Co2CaS4 (Fd-3m)
functional: PET-OMat-S (machine-learned potential)
volume of the unit cell: 1036 Å³
number of atoms in the cell: 56
volume per atom: 18.49 Å³

Mg3O2Se (P-3m1)
functional: DFT (PBEsol)
volume of the unit cell: 76.38 Å³
number of formula units Z: 1

Al5Ta24Se49 (Pm)
functional: r2SCAN+D4
volume of the unit cell (78 atoms): 1873 Å³

Sc2AsSe (P4/mmm)
functional: r2SCAN meta-GGA
volume of the unit cell (Z = 1): 81.48 Å³

Pt3Se4 (R-3m)
functional: r2SCAN+rVV10
volume of the unit cell (hexagonal axes, 21 atoms): 419.8 Å³
volume per atom: 19.99 Å³

SbTe (P-3m1)
functional: rev-vdW-DF2
volume of the unit cell (12 atoms): 389.2 Å³

AlTaB (Cmcm)
functional: DFT (PBEsol)
remark: doubtful: it relaxed to a cell whose proportions differ from the given one's by over 8%
volume of the unit cell (12 atoms): 148.3 Å³
volume per atom: 12.36 Å³

Zn4CdS3Te2 (Imm2)
functional: Stillinger-Weber (force field)
volume of the unit cell (20 atoms): 483.3 Å³
volume per atom: 24.16 Å³

TiTaSi2C4 (P3m1)
functional: DFT (PBEsol)
volume of the unit cell (Z = 1): 95.24 Å³

Hg3Te2Cl2 (I213)
functional: r2SCAN+rVV10
volume of the unit cell: 807.2 Å³
number of atoms in the cell: 28
volume per atom: 28.83 Å³

IrTi3Si4 (Pm)
functional: r2SCAN meta-GGA
volume of the unit cell (8 atoms): 114.9 Å³
volume per atom: 14.37 Å³

InTa3 (P4/mmm)
functional: DFT (PBEsol)
volume of the unit cell: 73.40 Å³
number of atoms in the cell: 4

ZnCu2SiS3Se (Ama2)
functional: SevenNet-0 (machine-learned potential)
volume of the unit cell: 612.9 Å³
number of formula units Z: 4

GeSi11 (P3m1)
functional: GFN1-xTB (tight binding)
volume of the unit cell (12 atoms): 266.3 Å³

Mn2LuSi2 (I4/mmm)
functional: r2SCAN meta-GGA
remark: doubtful
volume of the unit cell: 152.1 Å³
number of atoms in the cell: 10

TaSi3C2Ge2 (Cm)
functional: DFT (PBE)
volume of the unit cell (Z = 2): 235.0 Å³
volume per atom: 14.69 Å³

Zr4Hf2Si3 (Amm2)
functional: r2SCAN meta-GGA
volume of the unit cell (18 atoms): 350.7 Å³

RhAgSe2 (R-3m)
functional: r2SCAN meta-GGA
volume of the unit cell (hexagonal axes, Z = 3): 233.3 Å³

WZ AlAs
functional: PET-MAD-S 1.6 (machine-learned potential)
volume of the unit cell (4 atoms): 91.81 Å³
volume per atom: 22.95 Å³

Al2B2PSb3 (P1)
functional: DFT (PBEsol)
remark: doubtful: it relaxed to a cell whose proportions differ from the given one's by over 8%
volume of the unit cell: 168.2 Å³
number of formula units Z: 1

YMg3Au4 (P4/mmm)
functional: r2SCAN meta-GGA
volume of the unit cell: 153.0 Å³
number of atoms in the cell: 8

Li3POSe3 (Cm)
functional: DFT (PBEsol)
volume of the unit cell (Z = 2): 304.1 Å³

TiBaS3 (Pna21)
functional: r2SCAN+rVV10
volume of the unit cell: 452.4 Å³
number of formula units Z: 4

Ga (Cmcm)
functional: r2SCAN meta-GGA
volume of the unit cell: 72.29 Å³
number of atoms in the cell: 4

V3PdCu3In (P4mm)
functional: revPBE
volume of the unit cell: 116.5 Å³
number of formula units Z: 1

rock-salt ZrO (Fm-3m)
functional: DFT (PBE)
volume of the unit cell (Z = 4): 97.12 Å³
volume per atom: 12.14 Å³

BaTeO6S (P21/c)
functional: r2SCAN meta-GGA
volume of the unit cell: 1150 Å³
number of atoms in the cell: 72
volume per atom: 15.97 Å³

Co2FeAl (Fm-3m)
functional: HSE06 hybrid DFT
volume of the unit cell: 183.9 Å³
number of atoms in the cell: 16

Ga3In2N5 (R3m)
functional: SevenNet-0+D3(BJ) (machine-learned potential)
volume of the unit cell (hexagonal axes): 394.5 Å³
number of atoms in the cell: 30

AgIn (P2/m)
functional: r2SCAN meta-GGA
volume of the unit cell: 41.51 Å³
number of atoms in the cell: 2

CuAgO (Cmcm)
functional: DFT-LDA
volume of the unit cell: 150.1 Å³
number of formula units Z: 4

Y2ScAlO6 (R3)
functional: DFT (PBEsol)
volume of the unit cell (hexagonal axes, 30 atoms): 342.6 Å³